DFT results

## orthorhombic La$_{2}$Ni$_{2}$GeP [Amm2]
PBEsol+DMFT results
electronic specific heat coefficient C$_{el}$/T: 9.114 mJ/(mol K²)

## co-substituted Ni$_{2}$Al$_{3}$ (Co on 3/8 Ni sites, In on 1/12 Al sites)
DFT (r2SCAN) results
remark: it fails the test of stability
(V$_{compound}$ − V$_{elements}$)/V$_{elements}$: -3.57 %
formation enthalpy: -0.495 eV/atom
energy relative to competing phases: 0.075 eV/atom

## Pb2ZrO5 [P21/c]
PET-MAD, harmonic, on a structure that the potential relaxed and DFT didn't results
upper-to-lower edge frequency ratio of the lowest phonon band gap (machine-learning potential, 1 if no gap): 1.03
MLIP zero-point energy E$_{ZPE}$: 53.2 meV atom⁻¹
MLIP vibrational entropy S$_{vib}$ at 298 K: 201.6 J/(mol K)

## TaRh2Ga [I4/mmm]
PBEsol+DMFT results
electronic specific heat coefficient C$_{el}$/T: 3.792 mJ/(mol K²)

## orthorhombic InAlP$_{2}$ [Pmm2]
DFT (PBEsol) results
lowest ω$_{opt}$(Γ) (< 0 if imaginary): 51.15 1/cm
average linear thermal expansion coefficient at 300 K: 2.841 ×10⁻⁶ K⁻¹
Grüneisen parameter at 300 K: 0.412
C$_{p}$ at 300 K: 86.80 J/(mol K)
entropy at 298.15 K: 110.40 J/(mol K)

## Y4Ga12Ge [Im-3m]
DFT (r2SCAN) results
E_above_hull: 80 meV atom⁻¹
cohesive energy: 3.68 eV per atom
electronic DOS g(E$_{F}$): 0.57 per eV per atom
bare Sommerfeld coefficient: 22.6 mJ/(mol K²)
volumetric mass density: 6.36 g/cm³

## hexagonal V$_{2}$Cu$_{3}$Sb$_{4}$ [P6$_{3}$/mmc]
DFT (r2SCAN) results
constant-volume heat capacity at 50 K: 88.2 J/(mol K)
constant-volume heat capacity at 100 K: 157.5 J/(mol K)
constant-volume heat capacity at 200 K: 201.6 J/(mol K)
constant-volume heat capacity at 298 K: 213.3 J/(mol K)
constant-volume heat capacity at 600 K: 221.4 J/(mol K)
constant-volume heat capacity at 1000 K: 223.2 J/(mol K)

## FeRh6Zn5 [Immm]
DFT (r2SCAN) results
E_above_hull: 4 meV atom⁻¹
cohesive energy: 4.14 eV per atom
electronic DOS g(E$_{F}$): 0.43 per eV per atom
bare Sommerfeld coefficient: 12.1 mJ/(mol K²)
volumetric mass density: 10.42 g/cm³

## tetragonal Y$_{2}$Sc$_{6}$O [I4/mmm]
DFT (r2SCAN) results
E_above_hull: 112 meV atom⁻¹
cohesive energy: 4.52 eV per atom
electronic DOS g(E$_{F}$): 1.21 per eV per atom
bare Sommerfeld coefficient: 25.74 mJ/(mol K²)
volumetric mass density: 3.59 g/cm³

## shandite-type Rh$_{3}$Pb$_{2}$Se$_{2}$
DFT (r2SCAN) results
E_above_hull: 0.0 meV atom⁻¹
cohesive energy: 4.25 eV per atom
electronic DOS g(E$_{F}$): 0.41 per eV per atom
bare Sommerfeld coefficient: 6.79 mJ/(mol K²)
volumetric mass density: 10.42 g/cm³
formation energy with SOC: -0.352 eV per atom
experiment: density = 10.63 g/cm³ (directly measured, not X-ray)

## orthorhombic PdSn
DFT (r2SCAN) results
S$_{vib}$(50 K): 10.6 J/(mol K)
S$_{vib}$(100 K): 31.6 J/(mol K)
S$_{vib}$(200 K): 61.4 J/(mol K)
S$_{vib}$(298 K): 80.2 J/(mol K)
S$_{vib}$(600 K): 114.6 J/(mol K)
S$_{vib}$(1000 K): 140.0 J/(mol K)

## infinite-layer SrCuO$_{2}$, uniaxial strain ∥ [100]: +0.75%
PBEsol+DMFT results
electronic specific heat coefficient C$_{el}$/T: 2.708 mJ/(mol K²)

## Sc4NiGe3 [Pmm2]
DFT (r2SCAN) results
E_above_hull: 118 meV atom⁻¹
cohesive energy: 4.83 eV per atom
electronic DOS g(E$_{F}$): 0.69 per eV per atom
bare Sommerfeld coefficient: 12.96 mJ/(mol K²)
volumetric mass density: 5.10 g/cm³

## orthorhombic VTiSi$_{4}$ [F222], (110) face, film thickness 4.0 Å
PBEsol+DMFT results
electronic specific heat coefficient C$_{el}$/T: 9.078 mJ/(mol K²)

## rhombohedral ScCu$_{4}$Zn$_{2}$Al [R$\bar{3}$m]
DFT (r2SCAN) results
E_above_hull: 99 meV atom⁻¹
cohesive energy: 3.45 eV per atom
electronic DOS g(E$_{F}$): 0.38 per eV per atom
bare Sommerfeld coefficient: 7.20 mJ/(mol K²)
volumetric mass density: 6.96 g/cm³

## tetragonal SrCu$_{2}$S$_{2}$ [I4$_{1}$/amd]
harmonic phonons in HSE06 (as a correction to r2SCAN's) results
vibrational entropy at 298 K (HSE06): 190.5 J/(mol K)
lattice heat capacity at 298 K from HSE06 harmonic phonons: 115.5 J/(mol K)
upper-to-lower edge frequency ratio of the lowest phonon band gap (HSE06, 1 if no gap): 1.29
highest Γ-point phonon frequency without LO-TO splitting (HSE06): 395 1/cm
HSE06 most negative phonon frequency (0 if no imaginary modes): 0 1/cm
wavenumber of the lowest-lying q = 0 optical phonon at the HSE06 level (negative for an unstable mode): 40 1/cm